We ran PBEsol on AgAl (Amm2) and found that its unit cell volume (12 atoms) is 209.6 Å³.
When Np2Fe3Co (P63/mmc) is calculated with r2SCAN, the conventional cell volume is 189.0 Å³, the number of atoms in the cell is 12 and the volume per atom is 15.75 Å³.